First-principles data

| Crystal | Space group | System | Method | Average volume per atom [Å3/atom] |
|---|---|---|---|---|
| Bi₅Ga₂O₁₂ | C2/m | - | r2SCAN | 14 |
| CsK2ZrBr8 | P2/m | - | r2SCAN+rVV10 | 38 |
| C₅Ti₃V₂ | C2/m | - | PBEsol | 9 |
| xenon | Im3̄m | at 1.5 GPa | rVV10 | 47 |
| LaPdSi₂ | Cmcm | - | r2SCAN | 20 |
| Ba₂CuPt₄Zn₃ | P4̄m2 | - | r2SCAN | 20 |
| BaMgSe₆Sn₂ | Pnma | no spin | r2SCAN | 28 |
| AgCoInMg | P4̄2m | - | PBEsol | 16 |